hexagonal GeSb2Te4 (space group R-3m), conduction-band electrons; r²SCAN + SOC (remark: The undoped crystal's own electrons and holes change the coefficient by 10 μV/K or more up to 10¹⁸ per cm³ at 300 K, up to 10¹⁹ at 600 K and up to 10²⁰ at 900 K, and the second set's often at heavier doping and lower temperature too. Those values, of which some even have their sign reversed, hang on the gap, and on giving electrons and holes the same relaxation time. r2SCAN usually makes a gap too narrow. HSE06 gives these bands a gap of 0.21 eV); maximum power factor divided by relaxation time at room temperature: 29 ×10¹⁰ W/(m K² s); maximum power factor divided by relaxation time at 600 K: 75 ×10¹⁰ W/(m K² s); maximum power factor divided by relaxation time at 900 K: 110 ×10¹⁰ W/(m K² s)
La10Ga5Cl4 (space group I4/mcm); r²SCAN+rVV10 (remark: metallic, and in good metals electrons carry most of the heat); ratio of bulk to shear moduli (K/G): 2.27; longitudinal sound velocity vL: 3.55 km/s; transverse speed of sound: 1.87 km/s; average elastic wave velocity vm: 2.09 km/s; characteristic Debye temperature Θ: 207 K; κ_min: 0.45 W/(m K)
NiFe2SiO6 (space group P2_1/c); r²SCAN+U; density: 4.43 g/cm³; formation energy with respect to competing phases: 53 meV/atom
ordered MgS0.5Se0.25Te0.25 (space group P-4m2); HSE06 hybrid DFT; formation energy from the elements: -1.4 eV atom⁻¹